[PET-OMat-S (machine-learned potential)] chalcopyrite AgAlS2 (space group I-42d): unit cell volume = 346.1 Å³, number of formula units Z = 4, volume per atom = 21.63 Å³
[LDA] Ba2NF (space group R-3m): conventional cell volume (hexagonal axes) = 258.8 Å³, number of formula units Z = 3
[PET-OMAD-S (machine-learned potential)] CsF2 (space group I4/mmm): unit cell volume (6 atoms) = 121.5 Å³, volume per atom = 20.26 Å³
[r²SCAN] Ti3WN4 (space group I-43m): unit cell volume (Z = 8) = 618.9 Å³
[r²SCAN] Mg2Ti7O15 (space group P21/m): unit cell volume = 548.6 Å³, number of formula units Z = 2
[HISS] MnTiF6 (manganese hexafluorotitanate) (space group P-1): unit-cell volume = 125.0 Å³, number of atoms in the cell = 8
[r²SCAN] RbCSeF3 (space group P21/c): volume of the conventional unit cell (Z = 4) = 520.1 Å³
[GFN1-xTB (tight binding)] rhombohedral bismuth(III) selenide: cell volume V (hexagonal axes, 15 atoms) = 385.4 Å³, volume per atom = 25.69 Å³
[r²SCAN] Al6AsP2Sb3 (space group P31m): unit cell volume (12 atoms) = 301.9 Å³
[r²SCAN+rVV10] K2NaAlAs2 (space group Ibam): cell volume (24 atoms) = 637.0 Å³
[r²SCAN+rVV10] Ti4C3S (space group P63/mmc): unit cell volume = 179.5 Å³, number of formula units Z = 2
[PBE] NaCuSe (space group P4/nmm): unit-cell volume (Z = 2) = 116.3 Å³, volume per atom = 19.38 Å³
[PBEsol] K3Na3Cd3Sn2PbS12 (space group C2) (remark: doubtful: it relaxed to a cell whose proportions differ from the given one's by over 8%): unit-cell volume (48 atoms) = 1273 Å³
[r²SCAN] BaPd2P2 (space group P4/mmm): volume of the unit cell = 104.7 Å³, number of atoms in the cell = 5, volume per atom = 20.93 Å³
[PBEsol] CuMgSe2 (space group R3m): volume of the unit cell (hexagonal axes) = 273.9 Å³, number of formula units Z = 3
[r²SCAN+rVV10] Na3La3Mo20S46 (space group P1): unit cell volume (72 atoms) = 1392 Å³, volume per atom = 19.33 Å³
[PET-OMat-S (machine-learned potential)] 4H-silver: volume of the unit cell = 71.32 Å³, number of atoms in the cell = 4
[GFN1-xTB (tight binding)] Si2GeN4 (space group P21/m): unit cell volume (14 atoms) = 165.7 Å³
[r²SCAN] K2P (space group R-3m): unit cell volume (hexagonal axes, Z = 6) = 559.8 Å³
[r²SCAN] Mg4HfSn4GeF30 (space group P-1): unit-cell volume = 555.6 Å³, number of formula units Z = 1
[SevenNet-0 (machine-learned potential)] Ca2GaIO6 (space group R3): unit cell volume (hexagonal axes, Z = 3) = 459.7 Å³
[PBEsol] Ta4NbTiC3 (space group P3m1): unit cell volume = 121.4 Å³, number of atoms in the cell = 9
[Stillinger-Weber (force field)] CdZn2SSe2 (space group Cm): volume of the conventional unit cell (Z = 2) = 280.3 Å³, volume per atom = 23.36 Å³
[rigid-ion Morse (force field)] BaAl2TiO6 (space group R32): conventional cell volume (hexagonal axes, 30 atoms) = 335.8 Å³
[PET-OMAD-S+D3(BJ) (machine-learned potential)] Sr2TiSnO6 (space group P4/mmm): cell volume V (Z = 1) = 123.4 Å³
[r²SCAN] LiCoGaH5 (space group P21/m): unit cell volume = 137.1 Å³, number of atoms in the cell = 16
[PET-OMat-S (machine-learned potential)] HgZn4S4Se (space group Imm2): unit-cell volume = 442.1 Å³, number of formula units Z = 2
[r²SCAN] Hf2GaSi2 (space group Immm): unit cell volume (Z = 2) = 166.8 Å³
[HSE06] SiO2 (silica) (space group I-42d): volume of the conventional unit cell = 185.7 Å³, number of formula units Z = 4
[PET-OMat-S (machine-learned potential)] CoAgCu2Al6 (space group P3m1): unit cell volume = 152.7 Å³, number of atoms in the cell = 10
[revPBE] CaTiO2F2 (space group R3m): volume of the conventional unit cell (hexagonal axes, Z = 3) = 219.3 Å³
[LAK] H4SnNI3 (space group R3): cell volume (hexagonal axes) = 785.3 Å³, number of formula units Z = 3